{"formula": "MgO2", "sg": "Pa-3", "case": "Mg vacancy", "xc": "r²SCAN with HSE06 band edges", "remark": "further charges may be stable", "unpaired electrons (charge +1)": 3, "unpaired electrons (charge 0)": 2, "unpaired electrons (charge -1)": 1, "unpaired electrons (charge -2)": 0.00}
{"formula": "Mg3MoN4", "sg": "Pmn21", "case": "interstitial Mg", "xc": "r²SCAN with HSE06 band edges", "remark": "further charges may be stable", "emission width at 300 K (hole capture at charge +1) [eV]": 0.53}
{"formula": "MnKAs", "sg": "P4/nmm", "case": "at 300 kelvin", "xc": "r²SCAN+rVV10", "lattice thermal conductivity [W/(m K)]": 5.6, "isotopically pure lattice thermal conductivity [W/(m K)]": 5.6, "lattice thermal conductivity in 100 nm grains [W/(m K)]": 4.0, "lattice thermal diffusivity [mm²/s]": 3.4, "isochoric heat capacity [MJ/(m³ K)]": 1.64, "heat capacity weighted anharmonic linewidth percent of frequency": 0.84}
{"formula": "Hg4Mg2Te3Se3", "sg": "P1", "xc": "PET-OMat-S (machine-learned potential)", "volume [Å³/atom]": 32.7}
{"formula": "ZnLiCsSe2", "sg": "I-4m2", "xc": "r²SCAN", "density [g/cm³]": 4.641, "mean distance to the nearest neighbour [Å]": 2.769, "lattice constant a [Å]": 4.205, "lattice constant c [Å]": 14.70, "mean distance from the Se site to its 4 nearest neighbours [Å]": 2.526}
{"formula": "Cu3Si", "sg": "Pm-3m", "xc": "PBEsol", "lowest optical phonon at the zone centre (negative if imaginary) [cm⁻¹]": 143.6}
{"formula": "SnTe3O8", "sg": "Ia-3", "case": "N_O, Wyck. 16c, x/a = 0.17, y/b = 0.17, z/c = 0.17", "xc": "r²SCAN with HSE06 band edges", "unpaired electrons (charge +3)": 0.00, "unpaired electrons (charge +2)": 1, "unpaired electrons (charge +1)": 0.00, "unpaired electrons (charge -1)": 0.00}
{"formula": "PtZnNa2O4", "sg": "P2/m", "xc": "r²SCAN", "r2SCAN gap without the coupling [eV]": 1.36}
{"formula": "As2SeS2", "sg": "P2_1/c", "case": "F_Se", "xc": "r²SCAN+rVV10 with HSE06 band edges", "zero phonon line (hole capture at charge 0) [eV]": 1.02, "relaxation energy (hole capture at charge 0) [eV]": 0.70, "mean phonon energy (hole capture at charge 0) [meV]": 14, "lower bound on the Huang Rhys factor (hole capture at charge 0)": 49.7, "classical barrier to nonradiative capture (hole capture at charge 0) [eV]": 0.04}
{"formula": "ordered Sn0.5Ge0.5SiC", "sg": "I-4m2", "case": "1/1 SL", "xc": "vdW-DF2", "volume [Å³/atom]": 17.8}
{"formula": "GaHfSi", "sg": "Cmcm", "xc": "r²SCAN", "mean interband ε2 from 800 to 2500 nm": 25}
{"formula": "WMg3O6", "sg": "R-3", "case": "C_O, crystallographic site 18f, atomic coordinates (0.02, 0.19, 0.89)", "xc": "r²SCAN with HSE06 band edges", "remark": "further charges may be stable", "unpaired electrons (charge +4)": 0.00, "unpaired electrons (charge +1)": 1, "unpaired electrons (charge -2)": 0.00}
{"formula": "La8In2Bi", "sg": "C2/m", "xc": "r²SCAN", "colour CIELAB (L*)": 84, "colour CIELAB (a*)": -2, "colour CIELAB (b*)": 7, "colour CIELAB (C*)": 7}
{"formula": "PdYTeO6", "sg": "P-31c", "xc": "r²SCAN", "remark": "has imaginary modes", "most imaginary phonon frequency [cm-1]": -212, "highest phonon frequency [cm-1]": 729, "highest longitudinal phonon frequency at gamma [cm-1]": 716}
{"formula": "La5BaP6", "sg": "C2/m", "xc": "r²SCAN+rVV10", "energy of formation [eV/atom]": -1.64}
{"formula": "LiCuSe", "sg": "P-6m2", "xc": "vdW-DF", "remark": "without LO-TO splitting", "top optical phonon [cm-1]": 217}